Calculated properties

Compound & Space group & Method & Result \\
\hline
monoclinic Ca$_3$O$_8$V$_2$ & No. 12 & PET-OMat-S (machine-learned potential) & cell volume 356.3 Å³; number of formula units Z 2 \\
CdZnS2 & R3m & Stillinger-Weber (force field) & unit-cell volume (hexagonal axes, 12 atoms) 265.9 Å³ \\
In8P7As & F-43m & GFN1-xTB (tight binding) & unit cell volume 1714 Å³; number of formula units Z 4 \\
monoclinic Al$_4$LaNaSi$_4$ & No. 10 & DFT-r2SCAN & unit-cell volume (10 atoms) 215.6 Å³; volume per atom 21.56 Å³ \\
tetragonal Al$_2$Se$_6$Sr$_3$ & No. 139 & DFT-r2SCAN & unit cell volume (Z = 2) 594.3 Å³; volume per atom 27.01 Å³ \\
Ga4Bi3P & P-43m & DFT-PBE & unit cell volume (8 atoms) 239.5 Å³ \\
hexagonal FeInO$_5$Zn$_2$ & No. 194 & DFT-HSE06 & volume of the conventional unit cell (18 atoms) 214.2 Å³ \\
rhombohedral Co$_4$PSi$_3$ & No. 146 & DFT-r2SCAN & conventional cell volume (hexagonal axes, Z = 3) 252.2 Å³ \\